DFT results

Formula	Space group	System	Functional	Remark	Result
SrSnF6	Fm-3m	hole carriers	r2SCAN + spin-orbit coupling	The holes are so heavy that they may hop rather than move in bands, which the calculation assumes	thermoelectric power (TEP) at 900 K with doping of 1e+18 per cubic centimetre 909 uV/K; thermoelectric power (TEP) at 900 K with doping of 1e+19 per cubic centimetre 711 uV/K; thermoelectric power (TEP) at 900 K with doping of 1e+20 per cubic centimetre 512 uV/K; thermoelectric power (TEP) at 900 K with doping of 1e+21 per cubic centimetre 313 uV/K
AlNbO4	Pbcn	temperature: 600 K	r2SCAN	-	frequency below which phonons contribute 50% of κ_L 121 cm-1; frequency below which phonons contribute 90% of κ_L 396 cm-1
Co5Ge7	I4mm	-	r2SCAN	metallic, and in good metals electrons carry most of the heat	K/μ 1.72; v_l 5.96 km s⁻¹; S-wave velocity V_S 3.41 km s⁻¹; average speed of sound 3.79 km s⁻¹; Debye temperature 472 K; minimum lattice thermal conductivity κ_min 1.2 W/(m·K)
SrLaNiRuO6	Pc	-	r2SCAN+U	-	mean Ni spin moment together with the spin it induces in its surroundings 2 μB; mean Ru spin moment together with the spin it induces in its surroundings 3 μB
Mg2FeCuGa4	Amm2	-	r2SCAN	-	compression modulus 83 GPa
Ce3SiCl3	Pm-3m	-	r2SCAN+rVV10	-	volume per atom 28.5 Å³/atom
gallium selenide/HfSeS bilayer	-	-	r2SCAN+rVV10 with HSE06 band edges	this method failed a lab check: barrier for holes	hole barrier from HfSeS into GaSe 0.207 eV
Sr3Mg7Au4	C2/m	-	r2SCAN	-	product of resistivity and electron mean free path along the least favourable axis 28.8 ×10⁻¹⁶ Ω m²
YbSnF6	R-3	-	r2SCAN	-	Yb-5d N(E_F) per eV per Yb atom 0.029; Yb-4f N(E_F) per eV per Yb atom 3.15; Sn-5s N(E_F) per eV per Sn atom 0.26; Sn-5p N(E_F) per eV per Sn atom 0.005; F-2p N(E_F) per eV per F atom 0.024
Ba2Sr3Ca9	Immm	-	r2SCAN	-	average Bader charge of Ba 0.69 e; average Bader charge of Sr 0.57 e; average Bader charge of Ca -0.34 e
Ta6C3N	R3	-	r2SCAN	-	R(450 nm) 48 %; R(550 nm) 53 %; R(633 nm) 53 %; R(650 nm) 54 %
MnPtNi2	C2/m	-	r2SCAN	-	density of states within about 0.4 eV of the Fermi energy 0.627 states/eV per atom; spin polarization near the Fermi level -22.36 %; maximum atom-resolved spin moment 3.804 μB
NiIn2GeO6	R3	-	r2SCAN+U	-	Ni c-axis RMS displacement at 298 K 0.071 Å; rms thermal displacement of Ni atoms normal to the c axis at 298 K 0.063 Å; In c-axis RMS displacement at 298 K 0.069 Å; rms thermal displacement of In atoms normal to the c axis at 298 K 0.060 Å; Ge c-axis RMS displacement at 298 K 0.060 Å; rms thermal displacement of Ge atoms normal to the c axis at 298 K 0.056 Å
CoPd3Pt4	I4/mmm	-	r2SCAN	-	unscreened plasma energy of the conduction electrons 5.80 eV; smallest principal Drude plasma energy ħω_p 4.95 eV; plasmonic quality factor −ε_1/ε_2 at 633 nm 0.82; solar absorptance of an opaque sample 25 %; VLT (10 nm film) 18 %; width of the hyperbolic frequency range 0.00 eV
La3Pt2AuIn3	P-62m	-	r2SCAN	-	average Bader charge of La 1.51 e; average Bader charge of Pt -1.64 e; average Bader charge of Au -1.30 e; average Bader charge of In 0.02 e
Yb2MgS4 thiospinel(100) surface	-	a half layer of Mg termination above Yb2S4, from the bulk band edges	r2SCAN	-	VBM depth below vacuum 5.76 eV
FeScIn2O6	R3	-	r2SCAN+U and HSE06	-	highest polar longitudinal optical phonon frequency 671 cm-1
Hf2TiSi2	P4/mbm	-	r2SCAN	-	average vacancy-set energy 2.90 eV
HfNi4Al	F-43m	-	r2SCAN	-	small-sphere absorption in water over the 400–700 nm range 14 μm²/μm³; small-sphere absorption in water over the 700–1350 nm range 4.9 μm²/μm³
Sr2GaGeN	P21/m	hole carriers	r2SCAN + spin-orbit coupling	The undoped crystal's own electrons and holes change the coefficient by 10 μV/K or more up to 10¹⁸ per cm³ at 300 K, up to 10¹⁹ at 600 K and up to 10²⁰ at 900 K, and the second set's often at heavier doping and lower temperature too. Those values hang on the gap, and on giving electrons and holes the same relaxation time. r2SCAN usually makes a gap too narrow. HSE06 gives these bands a gap of 0.50 eV	maximum power factor per unit relaxation time (PF/τ) at 300 K 8.7 ×10¹⁰ W/(m K² s); maximum power factor per unit relaxation time (PF/τ) at 600 K 25 ×10¹⁰ W/(m K² s); maximum power factor per unit relaxation time (PF/τ) at 900 K 38 ×10¹⁰ W/(m K² s)
Rb2RhS2	Immm	-	HSE06	-	calculated energy gap 1.36 eV
B20 PtAl	P213	uniaxial strain ε = -2.4% along [001]	sX-LDA	-	density of states within about 0.2 eV of the Fermi energy 0.187 states/eV per atom
Ti6Pd5Ge	Cmmm	-	r2SCAN	-	product of resistivity and electron mean free path along the least favourable axis 20.6 ×10⁻¹⁶ Ω m²
Mg5Zr3	I4/mmm	under biaxial strain of -4.5% in the (001) plane, other dimensions fixed	r2SCAN	-	mean nearest-neighbor separation 2.941 Å; shortest center-to-vertex distance in the Zr coordination polyhedron 2.933 Å; distance from Zr to its farthest first-shell neighbor 3.340 Å
Ba3IrO6	C2/m	-	r2SCAN	-	D_calc 6.91 g/cm^3; energy above the lowest-energy combination of other phases -8 meV per atom; atomization energy per atom 5.25 eV atom⁻¹
SrPd4Ge	C2/m	-	r2SCAN	-	bare plasma frequency ω_pl 3.28 eV; RMS Fermi velocity 3.91 ×10⁵ m/s; ρλ 19.4 ×10⁻¹⁶ Ω m²; lowest Drude plasma frequency 2.91 eV; ħω_p (max) 3.87 eV; ρ × λ (best axis) 14.5 ×10⁻¹⁶ Ω m²
Sc2Pt6Al15	Cmcm	-	r2SCAN	-	average Bader volume of Sc 12.2 Å^3; average Bader volume of Pt 38.7 Å^3; average Bader volume of Al 8.4 Å^3
Ru3Pt2Ag	Cm	-	LDA	doubtful: it includes the strain energy of another functional's geometry	formation enthalpy 0.18 eV atom⁻¹
BaMgPF	P4/nmm	-	r2SCAN	-	E above hull 0.0 meV per atom; atomization energy per atom 4.31 eV atom⁻¹; D_calc 3.96 g/cm^3
Ba2Cu2Te4O11Br2	P-1	-	r2SCAN+U	-	magnetic moment per atom 0.00 μ_B/atom
interface of AlGaN (Al fraction 0.625) with gallium nitride grown on GaN(10−10)	-	-	HSE06 + spin-orbit coupling	this method failed a lab check: barrier for holes	hole barrier from Al0.625Ga0.375N into GaN -0.450 eV
LuRhIn5	P4/mmm	-	r2SCAN	-	unscreened plasma energy of the conduction electrons 5.05 eV; smallest principal Drude plasma energy ħω_p 4.27 eV; energy of the lowest-lying plasmon 12.42 eV; plasmonic quality factor −ε_1/ε_2 at 633 nm 0.07; solar absorptance of an opaque sample 38 %; VLT (10 nm film) 18 %